First-principles data

MnCo2NiGa4 in R-3m; r2SCAN meta-GGA; unit cell volume (hexagonal axes): 297.8 Å³; number of formula units Z: 3